Simulation summary

cubic ZnTe / r2SCANh / magnetic moment per formula unit 0.00 μB
D019 Co₃Ti (P6₃/mmc, No. 194) / r²SCAN / magnetic moment per formula unit 3.19 μB
B2 RuSc / GGA-PBEsol / magnetic moment per formula unit 0.00 μB
Ni₃Mg₅Li₂O₁₀ (P-1, No. 2) / HSE / magnetic moment per formula unit 0.00 μB
Cu₆Mn₅Ti₁₃O₄ (C2/m, No. 12) / r²SCAN / magnetic moment per formula unit 7.59 μB
Fe₁₁WY (Imm2, No. 44) / r²SCAN / magnetic moment per formula unit 25.92 μB
Al₃GaO₆ (P-1, No. 2) / HSE / magnetic moment per formula unit 0.00 μB
MoAl₅O₉ (P-3, No. 147) / r²SCAN / magnetic moment per formula unit 0.00 μB
InBa₄O₂ (Ima2, No. 46) / r2SCAN+rVV10 / magnetic moment per formula unit 0.00 μB
SrAs₂O₆ (P-31m, No. 162) / r²SCAN / magnetic moment per formula unit 0.00 μB
Ga₂Ru₂SrC (P4/mmm, No. 123) / r²SCAN / magnetic moment per formula unit 0.00 μB
Hf₃OS₅ (P2₁/m, No. 11) / r2SCAN+rVV10 / magnetic moment per formula unit 0.00 μB